DFT results

AuRuTi₄ [#123] / DFT (r2SCAN) / density 8.408 g/cm³ / mean distance to the nearest neighbour 2.735 Å / lattice constant a 3.042 Å / lattice constant c 10.45 Å / mean distance from the Au site to its 8 nearest neighbours 2.851 Å